Computed values

Within r2SCAN, Sr3PtIn3Ge2 (P-62m) is found to have a states at the Fermi level per eV per atom of its element (Sr 4d) of 0.26, a states at the Fermi level per eV per atom of its element (Pt 5d) of 0.13, a states at the Fermi level per eV per atom of its element (In 5s) of 0.054, a states at the Fermi level per eV per atom of its element (In 5p) of 0.35, a states at the Fermi level per eV per atom of its element (Ge 4s) of 0.006 and a states at the Fermi level per eV per atom of its element (Ge 4p) of 0.37. Ga3 La2 Sn1 Zn4 (#115) was studied in r2SCAN, where its states at the Fermi level per eV per atom of its element (La 5d) equals 0.49, its states at the Fermi level per eV per atom of its element (La 4f) equals 0.11, its states at the Fermi level per eV per atom of its element (Zn 3d) equals 0.011, its states at the Fermi level per eV per atom of its element (Ga 4s) equals 0.053, its states at the Fermi level per eV per atom of its element (Ga 4p) equals 0.31 and its states at the Fermi level per eV per atom of its element (Sn 5s) equals 0.065. Within r2SCAN, B1 Co1 Fe1 (#51) is found to have a states at the Fermi level per eV per atom of its element (Fe 3d) of 0.71, a states at the Fermi level per eV per atom of its element (Co 3d) of 0.53 and a states at the Fermi level per eV per atom of its element (B 2p) of 0.11. Within r²SCAN+rVV10, Ba5 I5 Rh1 (#12) is found to have a states at the Fermi level per eV per atom of its element (Ba 5d) of 0.56, a states at the Fermi level per eV per atom of its element (Rh 4d) of 0.088 and a states at the Fermi level per eV per atom of its element (I 5p) of 0.020. Pd4 Sr1 Te2 (#136) was studied in r2SCAN, where its states at the Fermi level per eV per atom of its element (Sr 4d) equals 0.22, its states at the Fermi level per eV per atom of its element (Pd 4d) equals 0.49, its states at the Fermi level per eV per atom of its element (Te 5s) equals 0.028 and its states at the Fermi level per eV per atom of its element (Te 5p) equals 0.50. Within r2SCAN, Pt12 Rh3 Zn1 (#123) is found to have a states at the Fermi level per eV per atom of its element (Rh 4d) of 1.76, a states at the Fermi level per eV per atom of its element (Pt 5d) of 1.10 and a states at the Fermi level per eV per atom of its element (Zn 3d) of 0.010. Within r²SCAN+rVV10, P1 Pt2 Te2 (#194) is found to have a states at the Fermi level per eV per atom of its element (P 3p) of 0.32, a states at the Fermi level per eV per atom of its element (Pt 5d) of 0.40, a states at the Fermi level per eV per atom of its element (Te 5s) of 0.026 and a states at the Fermi level per eV per atom of its element (Te 5p) of 0.58. Within r²SCAN+rVV10, Hg2 S6 Ta1 V2 (#2) is found to have a states at the Fermi level per eV per atom of its element (Hg 5d) of 0.005, a states at the Fermi level per eV per atom of its element (Ta 5d) of 0.096, a states at the Fermi level per eV per atom of its element (V 3d) of 1.07 and a states at the Fermi level per eV per atom of its element (S 3p) of 0.15. Bi1 Ga1 La4 O1 (#63) was studied in r²SCAN+rVV10, where its states at the Fermi level per eV per atom of its element (La 5d) equals 0.80, its states at the Fermi level per eV per atom of its element (La 4f) equals 0.10, its states at the Fermi level per eV per atom of its element (Ga 4s) equals 0.017, its states at the Fermi level per eV per atom of its element (Ga 4p) equals 0.55, its states at the Fermi level per eV per atom of its element (Bi 6s) equals 0.006 and its states at the Fermi level per eV per atom of its element (Bi 6p) equals 0.081. Within r²SCAN+rVV10, BaPtP (P21/c) is found to have a states at the Fermi level per eV per atom of its element (Ba 5d) of 0.034, a states at the Fermi level per eV per atom of its element (Pt 5d) of 0.025 and a states at the Fermi level per eV per atom of its element (P 3p) of 0.036. Mn1 Zr5 (#12) was studied in r2SCAN, where its states at the Fermi level per eV per atom of its element (Zr 4d) equals 1.19 and its states at the Fermi level per eV per atom of its element (Mn 3d) equals 0.91. Within r2SCAN, V6Mo5Cr (Cmmm) is found to have a states at the Fermi level per eV per atom of its element (V 3d) of 0.55, a states at the Fermi level per eV per atom of its element (Mo 4d) of 0.40 and a states at the Fermi level per eV per atom of its element (Cr 3d) of 0.59. Within r2SCAN, Li1 S3 Te1 Tl1 (#63) is found to have a states at the Fermi level per eV per atom of its element (Tl 6s) of 0.004, a states at the Fermi level per eV per atom of its element (Tl 6p) of 0.006, a states at the Fermi level per eV per atom of its element (Te 5s) of 0.061, a states at the Fermi level per eV per atom of its element (Te 5p) of 0.089 and a states at the Fermi level per eV per atom of its element (S 3p) of 0.11. Within r2SCAN, Al1 Mn1 Ni1 Rh1 (#216) is found to have a states at the Fermi level per eV per atom of its element (Mn 3d) of 0.12, a states at the Fermi level per eV per atom of its element (Ni 3d) of 0.23, a states at the Fermi level per eV per atom of its element (Rh 4d) of 0.28 and a states at the Fermi level per eV per atom of its element (Al 3p) of 0.21. Ge1 Sc1 V1 (#129) was studied in r2SCAN, where its states at the Fermi level per eV per atom of its element (Sc 3d) equals 0.55, its states at the Fermi level per eV per atom of its element (V 3d) equals 0.73, its states at the Fermi level per eV per atom of its element (Ge 4s) equals 0.004 and its states at the Fermi level per eV per atom of its element (Ge 4p) equals 0.069. Ag1 Al2 (#59) was studied in r2SCAN, where its states at the Fermi level per eV per atom of its element (Ag 4d) equals 0.048 and its states at the Fermi level per eV per atom of its element (Al 3p) equals 0.23.